Task: estimate the r2SCAN result for tetragonal intermetallic Ca2MgCu4Ga3 (space group #115).
Answer: average Bader volume of Ca 14.2 Å3, average Bader volume of Mg 7.1 Å3, average Bader volume of Cu 20.5 Å3 and average Bader volume of Ga 21.0 Å3

Task: estimate the r2SCAN+rVV10 result for CaLa4Te5 (space group I4/mmm).
Answer: average Bader volume of Ca 15.1 Å3, average Bader volume of La 24.8 Å3 and average Bader volume of Te 44.0 Å3

Q: What does r2SCAN give for La2Pt2Ge (space group Immm)?
A: The average Bader volume of La is 21.4 Å3, the average Bader volume of Pt is 23.9 Å3 and the average Bader volume of Ge is 23.0 Å3.

Q: What does r2SCAN give for Ti4WC5 (space group R-3m)?
A: The average Bader volume of Ti is 7.8 Å3, the average Bader volume of W is 11.1 Å3 and the average Bader volume of C is 11.9 Å3.

Task: estimate the r2SCAN+U result for monoclinic K2Fe(CO3)(PO4) (space group #11).
Answer: average Bader volume of K 18.8 Å3, average Bader volume of Fe 8.1 Å3, average Bader volume of C 3.4 Å3, average Bader volume of P 2.9 Å3 and average Bader volume of O 16.2 Å3

Task: estimate the r2SCAN+rVV10 result for triclinic C26H18N6O12 (space group #2).
Answer: average Bader volume of C 9.5 Å3, average Bader volume of H 5.2 Å3, average Bader volume of O 16.7 Å3 and average Bader volume of N 8.8 Å3

Task: estimate the r2SCAN result for monoclinic intermetallic La2In2Sn (space group #12).
Answer: average Bader volume of La 26.7 Å3, average Bader volume of In 33.1 Å3 and average Bader volume of Sn 34.8 Å3

Task: estimate the r2SCAN+U result for tetragonal calcium cadmium manganese fluoride (CaCdMnF6) (space group #102).
Answer: average Bader volume of Ca 11.8 Å3, average Bader volume of Cd 14.6 Å3, average Bader volume of Mn 10.3 Å3 and average Bader volume of F 16.0 Å3